Calculated properties

## KLaO2 [P63/mmc]
r²SCAN+D4 results
unit cell volume: 148.1 Å³
number of formula units Z: 2

## Zn2Si2P3As [C2]
HSE06 hybrid DFT results
unit cell volume: 315.2 Å³
number of atoms in the cell: 16
volume per atom: 19.70 Å³

## Ta8MnMo [P-1, triclinic]
HSE06 hybrid DFT results
volume of the conventional unit cell (10 atoms): 171.2 Å³

## TaRh [Pmma, orthorhombic]
PET-OMAD-S (machine-learned potential) results
cell volume (Z = 2): 61.65 Å³